Simulation summary

Ga₆Mg (space group P4/nbm, #125)
functional: r²SCAN
average Mg Bader charge: 1.56 e
average Ga Bader charge: -0.26 e

Ag₃AuLa₂ (space group Pmm2, #25)
functional: r²SCAN
average La Bader charge: 1.53 e
average Ag Bader charge: -0.65 e
average Au Bader charge: -1.10 e

CsIn₅S₈ (space group C2/m, #12)
functional: r²SCAN
average Cs Bader charge: 0.84 e
average In Bader charge: 1.43 e
average S Bader charge: -1.00 e

BiCr₂O₈W (space group Cmmm, #65)
functional: r2SCAN+U
average Bi Bader charge: 2.31 e
average Cr Bader charge: 1.94 e
average W Bader charge: 3.18 e
average O Bader charge: -1.17 e

F₇Tl₂U (space group C2/c, #15)
functional: r2SCAN+U
average Tl Bader charge: 0.91 e
average U Bader charge: 3.19 e
average F Bader charge: -0.72 e

pyrochlore ruthenate Eu₂O₇Ru₂
functional: r²SCAN
average Eu Bader charge: 2.01 e
average Ru Bader charge: 1.95 e
average O Bader charge: -1.13 e

PrPtGa (space group Pnma)
functional: r²SCAN
average Pr Bader charge: 1.55 e
average Pt Bader charge: -1.62 e
average Ga Bader charge: 0.08 e

CrO₆TaZr (space group P4₂nm, #102)
functional: r2SCAN+U
average Cr Bader charge: 1.93 e
average Zr Bader charge: 2.71 e
average Ta Bader charge: 3.05 e
average O Bader charge: -1.28 e

La₆SbTe₅ (space group C2/m, #12)
functional: r2SCAN+rVV10
average La Bader charge: 1.51 e
average Sb Bader charge: -1.78 e
average Te Bader charge: -1.46 e

As₄BaCu₈ (space group I4/m, #87)
functional: r²SCAN
average Ba Bader charge: 1.37 e
average Cu Bader charge: 0.18 e
average As Bader charge: -0.70 e

AgHf₂NZr (space group P4/mmm, #123)
functional: r²SCAN
average Hf Bader charge: 1.30 e
average Zr Bader charge: 1.37 e
average Ag Bader charge: -1.81 e
average N Bader charge: -2.16 e

CdIO₄Re (space group C2/m, #12)
functional: r²SCAN
average Cd Bader charge: 1.25 e
average Re Bader charge: 2.96 e
average O Bader charge: -0.95 e
average I Bader charge: -0.42 e

AlPt₅Ti₄ (space group P4/mmm, #123)
functional: r²SCAN
average Ti Bader charge: 1.47 e
average Pt Bader charge: -1.53 e
average Al Bader charge: 1.76 e

orthorhombic BaO₃Pu
functional: r2SCAN+U
average Ba Bader charge: 1.57 e
average Pu Bader charge: 2.40 e
average O Bader charge: -1.32 e

F₂Mn₂O (space group P1, #1)
functional: r2SCAN+U
average Mn Bader charge: 1.57 e
average O Bader charge: -1.41 e
average F Bader charge: -0.86 e

HfPtRuZn (space group F4̄3m, #216)
functional: r²SCAN
average Hf Bader charge: 1.77 e
average Ru Bader charge: -0.74 e
average Pt Bader charge: -1.41 e
average Zn Bader charge: 0.38 e

HgPdCl6 (space group P-31c)
functional: r2SCAN+rVV10
average Hg Bader charge: 0.95 e
average Pd Bader charge: 1.04 e
average Cl Bader charge: -0.33 e

Ba₂Cu₃O₇Y (space group Pmmm, #47)
functional: r²SCAN
average Ba Bader charge: 1.55 e
average Y Bader charge: 2.25 e
average Cu Bader charge: 1.11 e
average O Bader charge: -1.24 e

CuFeO₆Y₂ (space group P2₁/c, #14)
functional: r2SCAN+U
average Y Bader charge: 2.25 e
average Cu Bader charge: 1.21 e
average Fe Bader charge: 1.92 e
average O Bader charge: -1.27 e

In12Sn3Sb (space group P4/mmm)
functional: r²SCAN
average In Bader charge: 0.08 e
average Sn Bader charge: -0.17 e
average Sb Bader charge: -0.48 e

C₁₀H₂I₂O₂S₂ (space group P2₁/c, #14)
functional: r2SCAN+rVV10
average C Bader charge: 0.08 e
average H Bader charge: 0.17 e
average O Bader charge: -1.17 e
average S Bader charge: 0.38 e
average I Bader charge: 0.24 e

CaLa₂N₆Ta₂ (space group I4/mmm, #139)
functional: r²SCAN
average Ca Bader charge: 1.54 e
average La Bader charge: 1.90 e
average Ta Bader charge: 2.45 e
average N Bader charge: -1.70 e

AgBaP (space group P6₃/mmc, #194)
functional: r2SCAN+rVV10
average Ba Bader charge: 1.34 e
average Ag Bader charge: -0.14 e
average P Bader charge: -1.19 e

O₅SeTi (space group C2/c, #15)
functional: r²SCAN
average Ti Bader charge: 2.39 e
average Se Bader charge: 3.06 e
average O Bader charge: -1.09 e